Calculated properties

| Compound | Space group | Functional | Remark | Magnetic moment [μB/formula unit] |
|---|---|---|---|---|
| PbNbVO6 | R3 | PBE+U | - | 0.00 |
| Cd2ScTaO6 | P2_1/c | DFT-r2SCAN | - | 0.00 |
| NOF | Pnma | r²SCAN+rVV10 | - | 0.00 |
| LiPtInSn | F-43m | r²SCAN+rVV10 | - | 0.00 |
| Al2BiAs | I-42d | HSE06+D3 | - | 0.00 |
| Mn4FeNi5 | P2/m | DFT-r2SCAN | doubtful: the cells may be in different spin or electronic states, so their differences needn't come from the stated change; another spin order may be lower | 16.01 |
| Ni7CuAs | P4_2/mnm | DFT-PBEsol | - | 1.4 |
| RuNb2O5 | C2/m | DFT-r2SCAN | the magnetic order is undecided | 0.00 |